DFT results

According to r2SCAN, Ba2Pd6InB (R-3m) has a volume of 21 Å³ per atom.
According to r²SCAN+rVV10, Sb₃TeSe₆ (P2₁/m, #11) has a volume of 29 Å³ per atom.
At the r2SCAN level, Cu14AgGa (Amm2) shows a volume of 12 Å³ per atom.
At the r²SCAN+rVV10 level, Sn₂Nb₂O₅ (Immm, #71) shows a volume of 19 Å³ per atom.
At the r2SCAN level, Sc₇Hf₁₂TiMo₄N₂₄ (C2, #5) shows a volume of 11 Å³ per atom.
According to r2SCAN, Y₃Cu₂In₃ (P6̄2m, #189) has a volume of 23 Å³ per atom.
At the HISS level, Y3Co2Ni (P4/mmm) shows a volume of 21 Å³ per atom.
According to r2SCAN, LaRh₂Ge₂ (I4/mmm, #139) has a volume of 19 Å³ per atom.